Calculated properties

## RhLa2CaO6 (space group P2_1/c, No. 14)
PBEsol+U results
total (electronic + ionic) dielectric constant: 22.4

## La4Zr3O12 (space group P1)
r²SCAN results
total (electronic + ionic) dielectric constant: 25.6

## KP (potassium monophosphide) (space group P2_12_12_1, No. 19)
r2SCAN and r2SCAN+rVV10 results
total (electronic + ionic) dielectric constant: 9.2

## Rb2SiAs2 (space group Ibam, No. 72)
r2SCAN and r2SCAN+rVV10 results
total (electronic + ionic) dielectric constant: 8.9

## Ca2FeTaO6 (space group P21/c)
r2SCAN+U and HSE06 results
total (electronic + ionic) dielectric constant: 33.1
experimental value: Ca(Fe0.5Ta0.5)O3 (alloy, perovskite): static permittivity = 32 (ceramic, microwave frequency)

## SrO2 (strontium dioxide) (space group Pnma, No. 62)
r²SCAN results
total (electronic + ionic) dielectric constant: 8.7

## Cd3PrP3 (space group P6_3/mmc, No. 194)
r²SCAN results
total (electronic + ionic) dielectric constant: 28.2

## Be2STe (space group I-42d, No. 122), +3.6% (001) biaxial strain, out-of-plane dimension fixed
r²SCAN results
total (electronic + ionic) dielectric constant: 8.5

## B2 strontium monoxide
r²SCAN results
total (electronic + ionic) dielectric constant: 53.8
experimental value: SrO (Fm-3m): static permittivity = 13.3 (273 K, at 2 MHz)

## Zn2BeSTeSe (space group C2, No. 5)
r²SCAN results
total (electronic + ionic) dielectric constant: 9.6

## KTA (KTA)
r²SCAN results
total (electronic + ionic) dielectric constant: 18.4
experimental value: static permittivity = 18

## zinc-blende beryllium selenide (space group F-43m, No. 216)
r²SCAN results
total (electronic + ionic) dielectric constant: 7.5